## β-cristobalite O<sub>2</sub>Si [No. 122], +2.4% (100) biaxial strain, out-of-plane dimension fixed
HSE06+BSE results
ground-state direct-exciton binding energy: 1.340 eV
BSE refractive index at 589 nm: 1.506
experimental value: unstrained O2Si (quartz, P3121): refractive index = 1.547 (at 589 nm, mean over directions); unstrained O2Si (α-quartz, P3121): exciton binding energy = 0.6 eV (single crystal, approximate, absorption edge minus first exciton peak)

## KB3S5 [P1], -1.2% uniaxial strain along [010]
G0W0+BSE results
ground-state direct-exciton binding energy: 0.978 eV
lowest bright exciton energy: 3.716 eV
BSE refractive index at 589 nm: 2.106

## MgO<sub>3</sub>Ti [No. 155], R32-ordered, unlike-pair fraction 75%
HSE06+BSE results
ground-state direct-exciton binding energy: 0.723 eV
lowest bright exciton energy: 3.735 eV
BSE refractive index at 589 nm: 2.321
experimental value: MgO3Ti (geikielite (hexagonal), R-3): refractive index = 2.19 (mean index)

## BaLa2PbO6 [R-3]
HSE06+BSE results
remark: doubtful
ground-state direct-exciton binding energy: 1.022 eV
lowest bright exciton energy: 3.709 eV
energy at which optical absorption first reaches 10 per micrometre: 3.576 eV
reflectivity R(λ = 589 nm): 12.71 %
refractive index n (λ = 589 nm): 2.108

## Br<sub>4</sub>Na<sub>2</sub>Zn [No. 65]
HSE06+BSE results
ground-state direct-exciton binding energy: 0.916 eV
lowest bright exciton energy: 3.802 eV
BSE refractive index at 589 nm: 1.984

## F<sub>6</sub>HgSn [No. 148], constrained to the HgVF<sub>6</sub> lattice
G0W0+BSE results
ground-state direct-exciton binding energy: 1.095 eV
BSE refractive index at 589 nm: 1.587

## CClN [Pmmn]
HSE06+BSE results
ground-state direct-exciton binding energy: 3.667 eV
lowest bright exciton energy: 4.588 eV
BSE refractive index at 589 nm: 1.677

## K3SeO4F [P-43m], on the lattice of K3TeO4F
HSE06+BSE results
ground-state direct-exciton binding energy: 2.892 eV
lowest bright exciton energy: 4.652 eV
BSE refractive index at 589 nm: 1.581

## ScZnAlO4 [R3m]
HSE06+BSE results
ground-state direct-exciton binding energy: 0.618 eV
lowest bright exciton energy: 4.482 eV
BSE refractive index at 589 nm: 1.943

## Li2CaPbCl6 [R3]
HSE06+BSE results
ground-state direct-exciton binding energy: 0.847 eV
lowest bright exciton energy: 4.474 eV
BSE refractive index at 589 nm: 2.045

## C6H8Al2O4 [P-1], +1% uniaxial strain along [001]
G0W0+BSE results
ground-state direct-exciton binding energy: 1.387 eV
lowest bright exciton energy: 4.412 eV
BSE refractive index at 589 nm: 1.775

## Li<sub>2</sub>O<sub>3</sub>Ti [No. 44]
HSE06+BSE results
ground-state direct-exciton binding energy: 0.581 eV
lowest bright exciton energy: 3.681 eV
BSE refractive index at 589 nm: 2.342

## C<sub>9</sub>H<sub>5</sub>N [No. 2]
G0W0+BSE results
ground-state direct-exciton binding energy: 1.784 eV
lowest bright exciton energy: 3.866 eV
BSE refractive index at 589 nm: 1.901

## AlCa<sub>2</sub>O<sub>6</sub>Ta [No. 225]
HSE06+BSE results
ground-state direct-exciton binding energy: 0.666 eV
BSE refractive index at 589 nm: 2.143

## tetragonal HfO<sub>3</sub>Sr
G0W0+BSE results
ground-state direct-exciton binding energy: 0.628 eV
BSE refractive index at 589 nm: 1.983

## tetragonal O<sub>3</sub>SrZr
G0W0+BSE results
ground-state direct-exciton binding energy: 0.565 eV
BSE refractive index at 589 nm: 2.153

## CaY2SnO6 [R3]
HSE06+BSE results
ground-state direct-exciton binding energy: 0.553 eV
lowest bright exciton energy: 4.962 eV
BSE refractive index at 589 nm: 2.042

## CsF<sub>6</sub>NaSe [No. 149], +2% biaxial strain parallel to (0001)
HSE06+BSE results
ground-state direct-exciton binding energy: 2.447 eV
lowest bright exciton energy: 3.359 eV
BSE refractive index at 589 nm: 1.627

## Al<sub>6</sub>BN<sub>8</sub>Y [No. 156]
HSE06+BSE results
ground-state direct-exciton binding energy: 0.444 eV
lowest bright exciton energy: 3.357 eV
BSE refractive index at 589 nm: 2.442

## B<sub>2</sub>Ba<sub>2</sub>MgO<sub>6</sub> [No. 166]
HSE06+BSE results
ground-state direct-exciton binding energy: 0.688 eV
BSE refractive index at 589 nm: 1.899

## F<sub>3</sub>Li<sub>3</sub>MoO<sub>3</sub> [No. 146]
HSE06+BSE results
ground-state direct-exciton binding energy: 2.973 eV
lowest bright exciton energy: 4.091 eV
BSE refractive index at 589 nm: 1.800

## Ba2TeCl2 [P-3m1]
HSE06+BSE results
ground-state direct-exciton binding energy: 0.622 eV
lowest bright exciton energy: 3.396 eV
BSE refractive index at 589 nm: 2.246

## cristobalite-type NOP [No. 24], -1% biaxial strain parallel to (010)
HSE06+BSE results
ground-state direct-exciton binding energy: 0.989 eV
lowest bright exciton energy: 6.212 eV
BSE refractive index at 589 nm: 1.875

## CaN<sub>6</sub> [No. 70], -3.6% biaxial strain parallel to (100)
HSE06+BSE results
ground-state direct-exciton binding energy: 1.702 eV
BSE refractive index at 589 nm: 1.875